DFT results

We ran DFT-HSE06 on K2InGaSn4 (space group Cc, no. 9) and found that its calculated band gap is 0.91 eV. When CaAl2Te4 (space group I422) is calculated with r²SCAN+rVV10, the volume is 31.3 Å³ per atom.